DFT results

At the HSE06 level, Al3PAsSb (space group C2221) shows a volume of the unit cell (24 atoms) of 575.2 Å³.
According to MACE-MPA-0 (machine-learned potential), AuLiGa (space group F-43m) has a volume of the unit cell (Z = 4) of 232.4 Å³ and a volume per atom of 19.36 Å³.